| Crystal | Space group | Case | Method | Average DOS within approximately ±0.2 eV of the Fermi level [states/eV per atom] | Strain energy [meV per atom] | Average of the two in-plane principal stresses (tension taken as positive) [GPa] |
|---|---|---|---|---|---|---|
| rock salt ScN | Fm3̄m, no. 225 | +2.25% biaxial strain in the (001) plane, other dimensions held | PW91 | 0.018 | 16.02 | 9.650 |